Compound & Symmetry & System & experiment & Functional & Result \\
\hline
Li7TaO6 & R3 & +1.5% shear strain between [0001] and [11-20] & - & hybrid DFT (HSE06) & strong-absorption onset (α = 10 μm⁻¹) 6.436 eV; reflectance at 589 nm 7.822 %; n at 589 nm 1.776; k at 589 nm 0.000; n at 193 nm 2.592; k at 193 nm 0.122 \\
Ti$_3$Bi$_4$O$_{12}$ & I4/mmm & under 2.5 GPa pressure & Ti3Bi4O12 (phase not stated) at ambient pressure: refractive index = 2.59 (single crystal) & DFT (PBEsol) & strong-absorption onset (α = 10 μm⁻¹) 3.121 eV; reflectance at 589 nm 26.36 %; n at 589 nm 3.111; k at 589 nm 0.000; n at 193 nm 2.250; k at 193 nm 2.343 \\
InKO$_2$ & P6$_3$/mmc & - & - & DD-RSH-CAM & strong-absorption onset (α = 10 μm⁻¹) 5.814 eV; reflectance at 589 nm 7.853 %; n at 589 nm 1.779; k at 589 nm 0.000; n at 193 nm 2.129; k at 193 nm 0.310 \\
MoMg$_2$O$_5$ & Cmcm & - & - & hybrid DFT (HSE06) & strong-absorption onset (α = 10 μm⁻¹) 4.103 eV; reflectance at 589 nm 14.20 %; n at 589 nm 2.209; k at 589 nm 0.000; n at 193 nm 1.500; k at 193 nm 0.949 \\
CaMg$_2$NBi & P4/mmm & fixed CaMg$_2$NSb cell & - & DFT (r2SCAN) & strong-absorption onset (α = 10 μm⁻¹) 1.349 eV; reflectance at 589 nm 34.91 %; n at 589 nm 3.690; k at 589 nm 0.824; n at 193 nm 1.312; k at 193 nm 1.897 \\
Ag$_3$LiNaKP$_2$ & R3m & - & - & hybrid DFT (HSE06) & strong-absorption onset (α = 10 μm⁻¹) 1.801 eV; n at 589 nm 3.597; n at 193 nm 1.138; k at 193 nm 1.510 \\
CrSi$_2$ & Fddd & +3.38% [010]/[100] shear strain & CrSi2 (P6222): refractive index = 1.214 (at 193.7 nm, polycrystalline film, synchrotron ellipsometry) & hybrid DFT (HSE06) & strong-absorption onset (α = 10 μm⁻¹) 1.426 eV; reflectance at 589 nm 41.78 %; n at 589 nm 4.466; k at 589 nm 0.896; n at 193 nm 3.289; k at 193 nm 3.549 \\
KO & Cmce & - & - & mBEEF & strong-absorption onset (α = 10 μm⁻¹) 3.840 eV; reflectance at 589 nm 5.451 %; n at 589 nm 1.609; k at 589 nm 0.000; n at 193 nm 1.862; k at 193 nm 0.172 \\
Na2ScBiSe2S2 & P2/m & +1.5% biaxial strain in the (001) plane, other dimensions held & - & LAK & strong-absorption onset (α = 10 μm⁻¹) 2.810 eV; reflectance at 589 nm 24.89 %; n at 589 nm 2.991; k at 589 nm 0.000; n at 193 nm 0.873; k at 193 nm 1.838 \\
SnCuLiMgSTe$_3$ & P1 & - & - & evGW@r²SCAN & strong-absorption onset (α = 10 μm⁻¹) 2.144 eV; reflectance at 589 nm 28.54 %; n at 589 nm 3.238; k at 589 nm 0.404; n at 193 nm 2.418; k at 193 nm 1.901 \\
Xe & Im$\bar{3}$m & under 0.5 GPa pressure & Xe (solid, Fm-3m) at ambient pressure: refractive index = 1.443 (at 546.1 nm, solid at the triple point) & rVV10 & strong-absorption onset (α = 10 μm⁻¹) 6.658 eV; reflectance at 589 nm 7.288 %; n at 589 nm 1.740; k at 589 nm 0.000; n at 193 nm 2.251; k at 193 nm 0.126 \\
Hf$_2$MgO$_5$ & Cmcm & - & - & hybrid DFT (HSE06) & strong-absorption onset (α = 10 μm⁻¹) 7.121 eV; reflectance at 589 nm 8.908 %; n at 589 nm 1.851; k at 589 nm 0.000; n at 193 nm 2.252; k at 193 nm 0.000 \\
CuLi$_2$SbS$_4$ & Pc & ε$_{biax}$ = +2% in the (001) plane & - & DFT (r2SCAN) & strong-absorption onset (α = 10 μm⁻¹) 1.663 eV; reflectance at 589 nm 21.93 %; n at 589 nm 2.215; k at 589 nm 1.007; n at 193 nm 2.226; k at 193 nm 1.834 \\
hexagonal delafossite CuYO$_2$ & - & ε$_{biax}$ = -4.5% in the (0001) plane & - & hybrid DFT (HSE06) & strong-absorption onset (α = 10 μm⁻¹) 4.182 eV; reflectance at 589 nm 11.57 %; n at 589 nm 2.031; k at 589 nm 0.000; n at 193 nm 1.670 \\
Na3ScF6 & Fm-3m & - & Na3ScF6 (β, P21/c): refractive index = 1.368 (at 589 nm, in the basal plane) & DFT (r2SCAN) & strong-absorption onset (α = 10 μm⁻¹) 8.023 eV; reflectance at 589 nm 2.649 %; n at 589 nm 1.389; k at 589 nm 0.000; n at 193 nm 1.555; k at 193 nm 0.000 \\
SnCaO$_3$ & P4/mbm & - & - & hybrid DFT (HSE06) & strong-absorption onset (α = 10 μm⁻¹) 5.441 eV; reflectance at 589 nm 9.091 %; n at 589 nm 1.863; k at 589 nm 0.000; n at 193 nm 2.148; k at 193 nm 0.269 \\